GaNaS₂ (I-42d) was studied in r²SCAN, where its net magnetization equals 0.0 μB per atom.

Within r²SCAN-L, VSe (P63/mmc) (+2% uniaxial strain along [0001]) (remark: not the ground state) is found to have a net magnetization of 1.5 μB per atom.

Au₄MnZn₃ (I4/mmm) was studied in r²SCAN, where its net magnetization equals 0.5 μB per atom.

Within r²SCAN, WRe2B (Cmcm) is found to have a net magnetization of 0.0 μB per atom.

Ba₃FeO₉Sn₂ (P-3m1) (at 5 GPa) was studied in MS1, where its net magnetization equals 0.3 μB per atom.

Within r²SCANh, Zn16GaGe8Si8As31 (P1) is found to have a net magnetization of 0.0 μB per atom.

Within r²SCAN, Ba2ScTcO6 (C2/m) is found to have a net magnetization of 0.0 μB per atom.

Within r²SCAN+rVV10, antimony selenide (P2₁/c) is found to have a net magnetization of 0.0 μB per atom.

Bi₃S₂Se₂ (C2/m) was studied in GGA-PBEsol, where its net magnetization equals 0.0 μB per atom.

Within r²SCAN, CoPd₂Pt (P4/mmm) is found to have a net magnetization of 0.7 μB per atom.

Within r²SCAN, O₇Sr₃Ta₂ (I4/mmm) is found to have a net magnetization of 0.0 μB per atom.

NaPd6Au (Fm-3m) was studied in r²SCAN (remark: the magnetic order is undecided), where its net magnetization equals 0.1 μB per atom.

MgMn₃Rh₄ (Pmmm) was studied in r²SCAN, where its net magnetization equals 0.0 μB per atom.

Within r²SCAN, AuHf (P4/nmm) is found to have a net magnetization of 0.0 μB per atom.

Sr16Bi7PdPtSc7O48 (P1) was studied in r²SCAN, where its net magnetization equals 0.0 μB per atom.

A (111)-oriented surface of Ge₃Pu (Pm-3m) (9.7 Å film) was studied in GGA-PBEsol (remark: not the ground state), where its net magnetization equals 1.3 μB per atom.

Within r²SCAN+U, BaLiO₅Pu (C2/c) is found to have a net magnetization of 0.0 μB per atom.

Within r²SCAN, MoNi₇O₁₆ (P-1) (remark: the magnetic order is undecided) is found to have a net magnetization of 0.1 μB per atom.

Within r²SCAN+rVV10, lead thiosilicate (P2₁/c) is found to have a net magnetization of 0.0 μB per atom.

KSrRh3PtBi4 (P-1) was studied in r²SCAN+rVV10, where its net magnetization equals 0.0 μB per atom.

Within r²SCAN+rVV10, Ba₃BrLaN₂ (R3m) (remark: the magnetic order is undecided) is found to have a net magnetization of 0.1 μB per atom.

Within r²SCAN+U, Cr₂MoO₆Si (P1) is found to have a net magnetization of 0.4 μB per atom.

Within r²SCAN, CoPt₆Rh₂Sc₃ (C2/m) (-1.2% biaxial strain in the (001) plane) is found to have a net magnetization of 0.2 μB per atom.

Within r²SCAN+U, Cs₂Cu₃F₁₂Fe (C2/m) is found to have a net magnetization of 0.2 μB per atom.